Calculated properties

Within r²SCAN, rhombohedral Be₁₅Ni₂Hf₂ (No. 166) is found to have an energy above hull of 15 meV/atom, a cohesive energy of 4.46 eV/atom, a states at Fermi level of 0.28 per eV per atom, an unenhanced Sommerfeld coefficient of 12.5 mJ/(mol K²), a density of 5.61 g/cm³ and a formation energy with spin-orbit coupling of -0.298 eV/atom.
Within PBEsol+DMFT, rhombohedral Ru₂Mo₃Cr (No. 166) (+1.2% equibiaxial strain in (112̄0)) is found to have an electronic heat capacity coefficient γ of 8.982 mJ/(mol K²).